When an yttrium–magnesium defect pair (YAl–MgAl) in alpha-Al₂O₃ (R-3c) is calculated with HSE06, the binding energy (positive if they attract) (Fermi level at the valence band's top) is 0.22 eV, the binding energy (positive if they attract) (Fermi level at mid-gap) is 0.02 eV, the binding energy (positive if they attract) (Fermi level at the conduction band's bottom) is 0.02 eV and the binding energy (positive if they attract) (between neutral defects) is 0.42 eV.
When an oxygen–hydrogen defect pair (Oᵢ–Hᵢ) in bixbyite In₂O₃ (Ia-3) is calculated with HSE06, the binding energy (positive if they attract) (H_i(+1) + O_i(0) → H_i–O_i(+1)) is 0.15 eV.
We ran HSE06 on B on Si's site next to interstitial Na in α-quartz SiO2 (P3221) (remark: the host may rearrange around B_Si–Na_i(-2); some electrons of B_Si–Na_i(-2) may be the host's own; the host may rearrange around Na_i(-1)) and found that its binding energy (positive if they attract) (Fermi level at the conduction band's bottom) is 0.01 eV.
We ran HSE06 on a vacancy–magnesium defect pair (VAl–MgAl) in rhombohedral perovskite LaAlO₃ (remark: the host may rearrange around Mg_Al–v_Al(0); the host may rearrange around v_Al(+1); a level of Mg_Al–v_Al may be missing) and found that its binding energy (positive if they attract) (Mg_Al(-1) + v_Al(+1) → Mg_Al–v_Al(0)) is 1.14 eV.
We ran PBE0 on a tin–oxygen divacancy (VSn–VO) in tetragonal rutile SnO₂ (remark: v_O–v_Sn can rearrange into a lower defect; v_Sn can rearrange into a lower defect) and found that its binding energy (positive if they attract) (v_O(+2) + v_Sn(-3) → v_O–v_Sn(-1)) is 4.28 eV and its binding energy (positive if they attract) (v_O(+1) + v_Sn(-3) → v_O–v_Sn(-2)) is 4.76 eV.
We ran HSE06 on C on S's site next to Se on S's site in 2H-MoS2 (P63/mmc) (remark: C_S–Se_S(-2) has its parts in two layers) and found that its binding energy (positive if they attract) (C_S(-2) + Se_S(0) → C_S–Se_S(-2)) is 0.02 eV.
We ran HSE06 on an oxygen–titanium defect pair (Oᵢ–Ti_Hf) in monoclinic HfO₂ (P2₁/c) and found that its binding energy (positive if they attract) (Ti_Hf(0) + O_i(+2) → Ti_Hf–O_i(+2)) is 0.45 eV, its binding energy (positive if they attract) (Ti_Hf(0) + O_i(+1) → Ti_Hf–O_i(+1)) is 0.34 eV, its binding energy (positive if they attract) (Ti_Hf(0) + O_i(0) → Ti_Hf–O_i(0)) is 0.05 eV, its binding energy (positive if they attract) (Ti_Hf(0) + O_i(-2) → Ti_Hf–O_i(-2)) is 0.28 eV, its binding energy (positive if they attract) (Ti_Hf(-1) + O_i(-2) → Ti_Hf–O_i(-3)) is -0.06 eV and its binding energy (positive if they attract) (Ti_Hf(-2) + O_i(-2) → Ti_Hf–O_i(-4)) is -0.30 eV.
When a zinc–magnesium defect pair (ZnGa–MgGa) in ZB GaAs is calculated with HSE06 (remark: Mg_Ga–Zn_Ga(-1) may not be converged), the binding energy (positive if they attract) (Fermi level at the valence band's top) is -0.02 eV and the binding energy (positive if they attract) (between neutral defects) is -0.02 eV.
When In on Ga's site next to interstitial O in β-Ga2O3 (C2/m) is calculated with PBE0, the binding energy (positive if they attract) (In_Ga(0) + O_i(+1) → In_Ga–O_i(+1)) is -0.10 eV, the binding energy (positive if they attract) (In_Ga(0) + O_i(0) → In_Ga–O_i(0)) is -0.11 eV and the binding energy (positive if they attract) (In_Ga(0) + O_i(-2) → In_Ga–O_i(-2)) is 0.34 eV.
We ran PBE0 on a strontium–nitrogen defect pair (SrLa–NO) in A-La₂O₃ (remark: N_O(+4) may not be converged) and found that its binding energy (positive if they attract) (N_O(+4) + Sr_La(-1) → N_O–Sr_La(+3)) is 0.85 eV.
We ran HSE06 on an oxygen–hafnium divacancy (VO–VHf) in hafnon (HfSiO₄) (remark: the host may rearrange around v_Hf–v_O(+3); v_Hf–v_O(+3) may not be converged; the host may rearrange around v_Hf(+1)) and found that its binding energy (positive if they attract) (v_Hf(+1) + v_O(+2) → v_Hf–v_O(+3)) is 1.37 eV.
When an oxygen–carbon defect pair (Oᵢ–C_N) in beta-Si₃N₄ is calculated with r2SCAN (remark: the host may rearrange around C_N–O_i(-3); the host may rearrange around O_i(-2)), the binding energy (positive if they attract) (C_N(-1) + O_i(-2) → C_N–O_i(-3)) is -0.78 eV.